Computed values

NiAs-type BaO, -3% biaxial strain in the (10-10) plane, other dimensions held | PBEsol | energy relative to the unstrained cell 22.53 meV/atom | mean in-plane stress, positive in tension -6.173 GPa
La6MnZnN2 in I4/mmm, No. 139, +2.4% biaxial strain in the (110) plane, other dimensions held | HSE06 (remark: doubtful) | energy relative to the unstrained cell 9.998 meV/atom | mean in-plane stress, positive in tension 2.383 GPa
PtCoCu6 in P4/mmm, +0.8% biaxial strain in the (001) plane | EAM (force field) | energy relative to the unstrained cell 0.602 meV/atom | mean in-plane stress, positive in tension 1.004 GPa
ZrSnS4 in P-4m2, -3% uniaxial strain along [001], other dimensions held | PBEsol | energy relative to the unstrained cell 4.275 meV/atom | uniaxial stress, positive in tension -1.926 GPa
A15 Nb3Si in Pm-3n, +3% biaxial strain in the (001) plane | PET-OMAD-S (machine-learned potential) | energy relative to the unstrained cell 26.38 meV/atom | mean in-plane stress, positive in tension 8.382 GPa
PbCdSn2Te4 in P2/m, -0.8% uniaxial strain along [001] | BEEF-vdW | energy relative to the unstrained cell 0.297 meV/atom | uniaxial stress, positive in tension -0.326 GPa
Bi2S3 in Pccn, No. 56, +1.6% biaxial strain in the (001) plane | r²SCAN | energy relative to the unstrained cell 1.719 meV/atom | mean in-plane stress, positive in tension 0.613 GPa
ordered ScTe0.75Se0.25 in Cmmm, No. 65, -2.4% uniaxial strain along [100] | PET-MAD-S 1.6 (machine-learned potential) | energy relative to the unstrained cell 3.160 meV/atom | uniaxial stress, positive in tension -1.746 GPa
Hf2PtS2Se4 in Cm, -1% uniaxial strain along [001] | rev-vdW-DF2 | energy relative to the unstrained cell 0.181 meV/atom | uniaxial stress, positive in tension -0.216 GPa
Pt3Al in Pm-3m, -0.8% biaxial strain in the (110) plane | CHGNet 0.3.0 (machine-learned potential) | energy relative to the unstrained cell 0.824 meV/atom | mean in-plane stress, positive in tension -1.183 GPa
Ag5Al in P4/mmm, No. 123, +1.5% uniaxial strain along [100], other dimensions held | EAM (force field) | energy relative to the unstrained cell 1.626 meV/atom | uniaxial stress, positive in tension 1.955 GPa
AgAlS2 in R-3m, No. 166, -2.4% uniaxial strain along [1-100] | MACE-MPA-0 (machine-learned potential) | energy relative to the unstrained cell 2.601 meV/atom | uniaxial stress, positive in tension -1.640 GPa